Simulation summary

Crystal & Symmetry & Method & Remark & Calculated band gap [eV] \\
\hline
Cd$_{6}$Zn(SH)S$_{6}$Cl & Pm & HSE06 hybrid DFT & - & 2.31 \\
MgMn$_{2}$Se$_{2}$Te & Imm2 & vdW-DF-C09 & not the ground state & 0.66 \\
CsK4H5 & C2/m & HSE06 hybrid DFT & - & 3.90 \\
KBaMgGaSe$_{4}$ & I$\bar{4}$ & r2SCAN meta-GGA & - & 2.78 \\